When In2SnPb (F222) is calculated with r²SCAN, the unit cell volume is 448.2 Å³ and the number of atoms in the cell is 16. We ran HSE06+D3 on CuPt-ordered InGaP2 and found that its unit-cell volume (hexagonal axes) is 266.2 Å³ and its number of formula units Z is 3. When LaTlOSe2 (Aem2) is calculated with PBE0, the cell volume V is 473.5 Å³, the number of atoms in the cell is 20 and the volume per atom is 23.68 Å³. We ran GGA-PBEsol on BaCaTe2 (P63/mmc) and found that its volume of the unit cell is 288.4 Å³, its number of formula units Z is 2 and its volume per atom is 36.05 Å³. When RbSeH·H2O (Cmc21) is calculated with r2SCAN+rVV10, the volume of the conventional unit cell (24 atoms) is 414.2 Å³. When α-Ta2C (P-3m1) is calculated with r²SCAN, the volume of the conventional unit cell is 41.37 Å³ and the number of formula units Z is 1. We ran GGA-PBE on Sr3FeMoO7 (I4mm) (remark: doubtful) and found that its unit cell volume is 323.3 Å³ and its number of formula units Z is 2. When V3Cr2B12 (R-3m) is calculated with r²SCAN, the cell volume V (hexagonal axes) is 410.6 Å³ and the number of formula units Z is 3.